Simulation summary

YCaCsTe3 in P21/m, (101)-oriented surface | HSE06, as a correction to r2SCAN+rVV10 | surface ionisation energy calculated with HSE06 4.68 eV | E_vac − E_CBM (HSE06, most stable face) 2.69 eV
TlAsO3 in R-3, (0001)-oriented surface | HSE06, as a correction to r2SCAN+rVV10 | surface ionisation energy calculated with HSE06 5.45 eV | surface HSE06 electron affinity 2.02 eV